Simulation summary

Task: estimate the r²SCAN+rVV10 result for the LaCu2(0001)/Li2O(111) interface.
Answer: shortest distance across 2.10 Å and interface dipole 2.19 eV

Task: estimate the r²SCAN+rVV10 result for the AlGaAs2(001) [zincblende (100)]/GaP(100) interface, lattice match 2.
Answer: shortest distance across 2.35 Å

Q: What does r²SCAN+rVV10 give for the t-ZrO2(001)/AlP(100) interface?
A: The shortest distance across is 1.77 Å and the interface dipole is -1.62 eV.

Q: What does r²SCAN+rVV10 give for the HfN(100)/Sr2NI(10-11) interface?
A: The shortest distance across is 2.98 Å and the interface dipole is -0.807 eV.

Q: What does r²SCAN+rVV10 give for the SrTiN2(001)/Si(100) interface?
A: The shortest distance across is 1.75 Å and the interface dipole is -3.55 eV.

Q: What does r²SCAN+rVV10 give for Fm-3m Cu(110) on Fddd Sc2S3(001)?
A: The shortest distance across is 2.34 Å and the interface dipole is 0.119 eV.

Q: What does r²SCAN+rVV10 give for the trigonal GeO2(10-11)/AlSb(110) interface?
A: The shortest distance across is 1.74 Å.

Q: What does r²SCAN+rVV10 give for the TaSb2(001)/ZnO(11-20) interface?
A: The shortest distance across is 1.98 Å and the interface dipole is -0.85 eV.